First-principles data

Within r2SCAN, YNbN2 (P63/mmc) is found to have a vibrational free energy (50 K) of 69 meV/atom, a vibrational free energy (100 K) of 68 meV/atom, a vibrational free energy (200 K) of 62 meV/atom, a vibrational free energy (298 K) of 48 meV/atom, a vibrational free energy (600 K) of -30 meV/atom and a vibrational free energy (1000 K) of -189 meV/atom.
Ca4P6N12S (I-43m) was studied in r2SCAN, where its vibrational free energy (50 K) equals 99 meV/atom, its vibrational free energy (100 K) equals 98 meV/atom, its vibrational free energy (200 K) equals 92 meV/atom, its vibrational free energy (298 K) equals 80 meV/atom, its vibrational free energy (600 K) equals 13 meV/atom and its vibrational free energy (1000 K) equals -125 meV/atom.